[MN15-L] magnesium cadmium zinc selenide (MgCd₂Zn₃Se₆) (P3m1, #156): electron effective mass = 0.15 electron masses
[r²SCAN] intermetallic Sr₄Mg₃Ag₂ (C2/m, #12): bulk modulus = 22 GPa
[r²SCAN] BaCuN (C2/c): magnetic moment = 0.00 μB per atom
[r²SCAN] GaN₂PV₄ (P-6m2, #187): electrons per atom (filled shells, V 3d) = 3.8, band centre from the Fermi level (filled shells, V 3d) = -2.82 eV, electrons per atom (filled shells, Ga 4s) = 1.2, band centre from the Fermi level (filled shells, Ga 4s) = -6.63 eV, electrons per atom (filled shells, Ga 4p) = 2.3, band centre from the Fermi level (filled shells, Ga 4p) = -3.43 eV
[r²SCAN] SrRuO3 (R-3c), dilute Co solute (remark: it replaces Ru): heat of solution at saturation = -0.18 eV, change of volume = -0.9 Å³ per solute atom, solute moment = 2.6 μB
[r2SCAN+DMFT at 600 K with a fixed double counting, paramagnetic] intermetallic DyCoGa₅ (P4/mmm, #123) (remark: 4f levels left out): paramagnet's gap by DMFT = 0.0 eV, mass enhancement by DMFT = 1.11
[r²SCAN] lanthanum scandium rhodium arsenide (La₂ScRh₃As₄) (P-4m2, #115): permittivity at 633 nm (ε1) = 5.6, permittivity at 633 nm (ε2) = 12
[r²SCAN] intermetallic Ca₅AgGa₄ (P4/mmm, #123): nearest neighbours (Ca–Ga) = 3.14 Å, nearest neighbours (Ca–Ag) = 3.20 Å
[r2SCAN+U+rVV10] Tl3AgMn2Cl9 (P-3m1): magnetic moment = 0.60 μB per atom
[r2SCAN+rVV10] C₁₄H₁₃CuN₃OS (P-1, #2): formation energy = -0.07 eV per atom
[HSE] lanthanum gallium selenide (La₃GaSe₆) (Cmc2₁, #36): calculated least direct gap = 2.52 eV, calculated band gap with spin-orbit coupling = 2.49 eV
[r2SCAN+rVV10] SSe₃Sn₃ (P2₁/m, #11), (2 0 -1)-oriented surface (remark: perhaps lowered by a distortion): surface energy = 0.28 J/m²
[HSE] BeGe₂N₄Zn (I-4, #82), beryllium monovacancy (V_Be) (remark: further charges may be stable): transition level above valence band (-1/-2) = 1.54 eV, transition level below conduction band (-1/-2) = 2.28 eV
[r2SCAN+U] rubidium calcium plutonium oxide (Rb₃Ca₂PuO₆) (C2/m, #12): field gradient Vzz (Ca) = 3.13 ×10²¹ V/m², field gradient's asymmetry (Ca) = 0.07, quadrupole coupling size (Ca) = 3.09 MHz, highest NQR line (Ca) = 0.662 MHz
[GGA-PBEsol] intermetallic Zr₅CuIn₃ (P-62m, #189), (11-22)-oriented surface: surface energy = 1.63 J/m²
[rVV10] ordered ScTeCl₀.₅Br₀.₅ (Cm, #8): hole mass (harmonic mean over directions) = 0.639 m_e
[r2SCAN+U] copper chromium tungsten oxide (CuCr₂WO₈) (Cmmm, #65): formation energy = -1.86 eV per atom
[r2SCAN+rVV10] CuPt2Te4 (Cmmm): interband ε2 (0.5 eV) = 31, interband ε2 (0.75 eV) = 25, interband ε2 (1 eV) = 21, interband ε2 (1.25 eV) = 25, interband ε2 (1.5 eV) = 23, interband ε2 (2 eV) = 16
[HSE06+D3] ordered In₀.₅Ga₀.₅Cl₃ (C2, #5): volume = 25.8 Å³ per atom
[r²SCAN] intermetallic LaHg₂ (P6/mmm, #191): states at the Fermi level = 0.69 per eV per atom
[r2SCAN+rVV10] InGaO₃(0001)/Ta₂O₅(100) junction: work of separation = 1.22 J/m², shortest distance across = 1.86 Å, interface dipole = 0.68 eV
[WC] vanadium cobalt antimonide (V₄Co₅Sb₅) (I-4, #82): electron effective mass = 1.06 electron masses
[HSE06 + SOC] Al₀.₅₆₂₅Ga₀.₄₃₇₅N–AlN heterointerface (substrate: GaN(0001)): electron barrier from the first layer into the second = 0.722 eV, calculated first layer's gap = 4.217 eV, calculated second layer's gap = 5.080 eV
[SOGGA] B-tantala (C2/c, #15), under 3 GPa pressure: mean electronic relative permittivity = 5.759, long-wavelength refractive index (mean over directions) = 2.400; vs expt.: Ta2O5 (phase not stated) at ambient pressure: electronic permittivity = 4.84 (from refractive index squared), refractive index = 2.24 (single crystal, at 514.5 nm)